Computed values

## C6H6N2O3 (No. 2)
r2SCAN+rVV10 results
elastic constant C44: 8.7 GPa
elastic constant C55: 6.1 GPa
elastic constant C66: 3.5 GPa
elastic constant C14: 1.3 GPa
elastic constant C15: -0.3 GPa
elastic constant C16: -1.1 GPa